compound	space group	case	functional	cubic forces at classical thermal displacements percent of harmonic	four phonon percent of heat carrying phonons scattering	tunnelling percent of conductivity
Mn2O3F	Amm2	at 300 K	r²SCAN+U	15	8	1